Calculated properties

La4P3F [Cmmm] was studied in r2SCAN+rVV10, where its product of resistivity and electron mean free path along the least favourable axis equals 26.7 ×10⁻¹⁶ Ω m².